{"formula": "C₁₄H₁₂N₂O₄", "sg": "P1̄, triclinic", "xc": "r2SCAN+D3(BJ)", "conventional cell volume [Å³]": 293.1, "number of formula units Z": 1, "volume per atom [Å³]": 9.160}
{"formula": "SrCa2WN4", "sg": "Pmn21", "xc": "DFT (PBEsol)", "conventional cell volume [Å³]": 274.8, "number of atoms in the cell": 16}
{"formula": "BaAuGa", "sg": "P2₁3, cubic", "xc": "r2SCAN meta-GGA", "conventional cell volume [Å³]": 338.5, "number of atoms in the cell": 12}
{"formula": "FeAlF₅", "sg": "Immm, orthorhombic", "xc": "DFT (PBEsol)", "conventional cell volume [Å³]": 164.6, "number of atoms in the cell": 14, "volume per atom [Å³]": 11.76}